DFT results

AlGa<sub>3</sub>N<sub>4</sub> (space group I-42m, tetragonal) by PBEsol => volume per atom 11.1 Å3/atom
cristobalite-type BAsO4 (space group I-4), interstitial O by r²SCAN with HSE06 band edges => (+3/+2) thermodynamic transition level below the conduction band edge 6.38 eV, (+2/+1) thermodynamic transition level above the valence band edge 0.92 eV, (+2/+1) thermodynamic transition level below the conduction band edge 5.94 eV, (+1/0) thermodynamic transition level above the valence band edge 2.11 eV, donor ionization energy (+1/0) 4.75 eV